HfO2 in Pca21, interstitial Au by DD-RSH-CAM (remark: further charges may be stable) => charge-state transition level (-/+) referenced to the VBM 4.15 eV, charge-state transition level (-/+) under the CBM 3.04 eV
triclinic ordered Hf₀.₈₇₅Ti₀.₁₂₅O₂ in P1, dysprosium dopant on a hafnium site (Dy_Hf), site 1a at 0.97 0.99 0.49 by DFT-HSE06 (remark: 4f levels left out) => charge-state transition level (-/+) referenced to the VBM 0.82 eV, charge-state transition level (-/+) under the CBM 3.93 eV
amorphous Ta2O5, Na on Ta's site, mean over sites by DFT-r2SCAN (remark: the same calculation in HSE06 failed its lab check; a learned potential made the glass) => charge-state transition level (3-/2-) referenced to the VBM 1.55 eV, charge-state transition level (4-/3-) referenced to the VBM 0.98 eV, charge-state transition level (4-/2-) referenced to the VBM 1.27 eV
trigonal HfLi₂F₆ in P3̄1m, lithium vacancy defect (v_Li) by r2SCAN with HSE06 band edges => charge-state transition level (0/+) referenced to the VBM 0.67 eV, donor ionization energy (0/+) 9.24 eV, acceptor ionization energy (-/0) 1.35 eV, charge-state transition level (-/0) under the CBM 8.55 eV
Be2SeS in I-42d, interstitial Se by r2SCAN with HSE06 band edges => charge-state transition level (+/2+) referenced to the VBM 0.65 eV, charge-state transition level (+/2+) under the CBM 3.04 eV, charge-state transition level (0/+) referenced to the VBM 0.83 eV, donor ionization energy (0/+) 2.86 eV
Ag2SiO3 in P212121, Al on Si's site by r2SCAN with HSE06 band edges (remark: further charges may be stable) => acceptor ionization energy (-/0) 0.79 eV, charge-state transition level (-/0) under the CBM 1.22 eV
trigonal Nb₂ZnBa₃O₉ in P3̄m1, nitrogen dopant on an oxygen site (N_O), site 6i at 0.17 0.83 0.68 by DFT-HSE06 (remark: further charges may be stable) => charge-state transition level (2+/3+) referenced to the VBM 1.39 eV, charge-state transition level (2+/3+) under the CBM 2.96 eV, charge-state transition level (-/2+) referenced to the VBM 1.79 eV, charge-state transition level (-/2+) under the CBM 2.56 eV
triclinic VZn₂BiO₆ in P1̄, bismuth-on-zinc antisite (Bi_Zn), site 2i at 0.28 0.91 0.59 by DD-RSH-CAM (remark: further charges may be stable) => charge-state transition level (2+/3+) referenced to the VBM 1.49 eV, charge-state transition level (2+/3+) under the CBM 3.69 eV, charge-state transition level (+/2+) referenced to the VBM 1.53 eV, charge-state transition level (+/2+) under the CBM 3.65 eV
orthorhombic Ga₂CaO₄ in Pna2₁, lithium dopant on a calcium site (Li_Ca), site 4a at 0.18 0.49 0.05 by DD-RSH-CAM => charge-state transition level (0/3+) referenced to the VBM 2.00 eV, charge-state transition level (0/3+) under the CBM 4.75 eV, acceptor ionization energy (-/0) 2.56 eV, charge-state transition level (-/0) under the CBM 4.19 eV
wurtzite BeO in P6₃mc, beryllium vacancy defect (v_Be) by DFT-r2SCAN => charge-state transition level (0/+) referenced to the VBM 0.47 eV, acceptor ionization energy (-/0) 1.11 eV, charge-state transition level (2-/-) referenced to the VBM 1.85 eV
cubic Y₂O₃ in Ia3̄, oxygen self-interstitial (Oᵢ) by DFT-HSE06 => charge-state transition level (+/2+) referenced to the VBM 0.50 eV, charge-state transition level (+/2+) under the CBM 5.16 eV, charge-state transition level (0/+) referenced to the VBM 0.80 eV, donor ionization energy (0/+) 4.86 eV, charge-state transition level (2-/0) referenced to the VBM 2.05 eV, charge-state transition level (2-/0) under the CBM 3.61 eV
monoclinic GeSb₄S₇ in P2₁/m, gallium dopant on a germanium site (Ga_Ge) by DFT-HSE06 => charge-state transition level (-/+) referenced to the VBM 1.03 eV, charge-state transition level (-/+) under the CBM 0.60 eV
monoclinic Ta₃YO₉ in P2₁/m, yttrium vacancy defect (v_Y) by DFT-HSE06 (remark: By its imaginary polar vibration the perfect crystal would distort at 0 K, and these numbers are for the undistorted form) => charge-state transition level (3-/+) referenced to the VBM 1.15 eV, charge-state transition level (3-/+) under the CBM 3.74 eV
monoclinic ZnCd₂Te₃ in Cc, tellurium vacancy defect (v_Te), site 4a at 0.14 0.08 0.38 by DD-RSH-CAM (remark: further charges may be stable) => charge-state transition level (0/2+) referenced to the VBM 0.99 eV, charge-state transition level (0/2+) under the CBM 1.19 eV, charge-state transition level (2-/0) referenced to the VBM 1.77 eV, charge-state transition level (2-/0) under the CBM 0.41 eV
α-quartz SiO2 in P3221, P on Si's site by DFT-HSE06 => charge-state transition level (-/+) referenced to the VBM 6.09 eV, charge-state transition level (-/+) under the CBM 1.72 eV
tetragonal InPS₄ in I4̄, tin dopant on an indium site (Sn_In) by DFT-HSE06 (remark: further charges may be stable) => charge-state transition level (-/+) referenced to the VBM 1.88 eV, charge-state transition level (-/+) under the CBM 1.62 eV